DFT results

H3NaS (Pmc2_1); r2SCAN+rVV10; volume 18.8 Å3/atom
Mg2MnPd9 (P4/mmm); r2SCAN meta-GGA; G 45.0 GPa; Young's modulus (Y) 123 GPa; Poisson's coefficient ν 0.36; density 9.75 g/cm^3; bulk modulus (K) 148 GPa; A^U 1.8
MgAlCm3S7 (P6_3); r2SCAN meta-GGA; total magnetization 0.00 μB per formula unit
CoNbO6Sr2(111) surface (Fm-3m), terminated by a half-occupied layer of Co over SrO3; r2SCAN+U; calculated surface band gap 1.61 eV
amorphous La2O3-Sc2O3 (molar ratio 76:24); r2SCAN+rVV10 (remark: a learned potential made the glass; this method failed its lab check; its conductivities tend to be low); vibrational thermal conductivity at 100 K in the Allen–Feldman model 0.444 W/mK; vibrational thermal conductivity at 150 K in the Allen–Feldman model 0.590 W/mK; vibrational thermal conductivity at 200 K in the Allen–Feldman model 0.684 W/mK; vibrational thermal conductivity at 250 K in the Allen–Feldman model 0.744 W/mK; vibrational thermal conductivity at 400 K in the Allen–Feldman model 0.831 W/mK; vibrational thermal conductivity at 500 K in the Allen–Feldman model 0.855 W/mK
Be2F8RbRh (R-3m); r2SCAN shifted to the HSE06 gap; refractive index for 589 nm light polarised normal to the c axis 1.44; refractive index along the c axis at 589 nm 1.46
Nb3Tl on amorphous ZrO2; r2SCAN meta-GGA (remark: a learned potential made the glass; this method failed a lab check: effective work function on HfO₂); effective work function (EWF) 3.999 eV
NaO4Pt3 (Pm-3n); HSE06 hybrid DFT; calculated Eg (with SOC) 0.00 eV
CuMo2NbRu2 (P4mm); DFT (PBEsol); volume 14.4 Å3/atom
GeSi2Sn5 (I-4), temperature: 300; Boltzmann equation in the hybrid HSE06; HSE06-BTE ⟨κl⟩ at 300 K 26.64 W/mK; κL along the lowest-κ direction at 300 K (HSE06, BTE) 25.00 W/mK; lattice thermal conductivity anisotropy ratio κ_max/κ_min at 300 K (BTE, HSE06) 1.10; average frequency-normalised phonon broadening at 300 K at the HSE06 level 0.4 %; proportion of lattice thermal conductivity due to interband phonon tunnelling at 300 K (Boltzmann transport, HSE06) 0.20 %
CoHgO6Pu (P-31c); r2SCAN+U; Pu-site μ_spin magnitude (incl. SOC) 1.09 μ_B
CTaTi (P-1); DFT (PBEsol); E_f -0.66 eV/atom
Ca5Pd2 (C2/c), neutral Pd vacancy (VPd), in the palladium-rich limit; r2SCAN meta-GGA; formation energy of the unrelaxed defect 1.96 eV; total magnetic moment change ΔM 0.0 μ_B
CuP2Zr(100) surface (P4/nmm), 7.1 Å thin film; BLYP (remark: doubtful: it includes the strain energy of another functional's geometry); surface energy 0.99 J/m²
BrPoRh (C2/m); optB88-vdW; calculated min. direct gap 0.530 eV
B3CrV (Cmcm); r2SCAN meta-GGA; magnitude of the Cr quadrupole coupling constant 6.79 MHz; max. NQR freq. (Cr) 3.59 MHz
Nb13W3 (Amm2), neutral Nb vacancy (VNb) (site 3 of 7), periodic cell with 32 atoms; r2SCAN meta-GGA (remark: doubtful: the result may have an error that comes from the set-up or the analysis); average nearest-neighbor outward relaxation at the defect site -0.040 Å
BiNbTi2Zr4 (Amm2); DFT (PBEsol); near-Fermi-level density of states (DOS, window half-width ≈ 0.2 eV) 1.145 states/eV per atom
Co2F7Tl3 (C2); r2SCAN+U+rVV10 shifted to the HSE06 gap; n∞ 1.88; electronic part of the relative permittivity (εel) 3.55; n at 589 nm 1.93; long-wavelength Δn 0.048; birefringence at 589 nm 0.056; Abbe number 28
AlOSc3 (P6_3/mmc); r2SCAN meta-GGA; EFG Vzz (Sc) -1.88 ×10²¹ V/m²; ηQ(Sc) 0.67; magnitude of the Sc quadrupole coupling constant 9.98 MHz; max. NQR freq. (Sc) 2.04 MHz; EFG Vzz (Al) 0.34 ×10²¹ V/m²; ηQ(Al) 0.00
Na2O2Zn (P2_1/c), temperature: 300 K; r2SCAN meta-GGA; 50% thermal conductivity accumulation frequency 58 cm⁻¹; 90% thermal conductivity accumulation frequency 201 cm⁻¹
Be2Cl8CsV (R-3); HSE06 hybrid DFT; largest magnitude of the magnetisation integrated over one V-centred atomic sphere 1.76 μ_B
SrIr2Zn2B (P4/mmm); r2SCAN meta-GGA; L* value 67; CIELAB a* 7; b* -5; CIE 1976 a,b chroma 9
As2K4Zn (R-3m), native Zn interstitial (Zn_i); r2SCAN+rVV10 with HSE06 band edges (remark: further charges may be stable); E(2+/0) - E_VBM 0.48 eV; E_CBM - E(2+/0) 0.95 eV
CdF6Na2Zn (Fm-3m); PET-MAD-S 1.6 (machine-learned potential); E_f -2.61 eV/atom
As3GeLaRh6 (P-6m2); r2SCAN meta-GGA; E_f -0.79 eV/atom
Na5Os3O12 (P31m); r2SCAN meta-GGA; electron occupation of the 5d subshell per osmium atom 5.0; occupied Os 5d band centre relative to EF -5.59 eV; electron occupation of the 2p subshell per oxygen atom 4.8; occupied O 2p band centre relative to EF -4.14 eV
Ir2MgSiSr (P4/nmm); r2SCAN meta-GGA; compression modulus 120 GPa
AlEu2O6Ti (P2_1/c); r2SCAN meta-GGA; volume magnetization μ0M 1.36 T; spin polarization at the Fermi level 100 %
Li2CeN2 (P-3m1), holes; HSE06 with spin–orbit coupling; Seebeck coefficient α for a doping density of 1e+18/cm³ at 600 K 681 uV/K; Seebeck coefficient α for a doping density of 1e+19/cm³ at 600 K 484 uV/K; Seebeck coefficient α for a doping density of 1e+20/cm³ at 600 K 294 uV/K; Seebeck coefficient α for a doping density of 1e+21/cm³ at 600 K 154 uV/K
In3GaTe2SeS (Cm), +6.75% shear strain between [001] and [010]; r2SCAN+D3(BJ); min. optical phonon freq. at Γ (imag. as negative) 38.85 cm⁻¹
aluminum chloride (AlCl3) (C2/m); r2SCAN+rVV10 shifted to the HSE06 gap; RI (λ = 589 nm, ⊥ ab plane) 1.78; refractive index along the a axis at 589 nm 1.81; refractive index for 589 nm light polarised parallel to the b-axis 1.81; vs measured: refractive index = 1.56 (at 589 nm)